HfTaWN3 in Imm2 by PBEsol -> volume of the unit cell (12 atoms) 127.9 Å³, volume per atom 10.66 Å³